Computed values

Compound & Symmetry & Theory & Average Bader charge of Ti [e] & Average Bader charge of Au [e] & Average Bader charge of Sb [e] \\
\hline
titanium gold antimonide Ti$_{6}$AuSb$_{2}$ & P$\bar{6}$2m & r2SCAN & 1.07 & -2.55 & -1.93 \\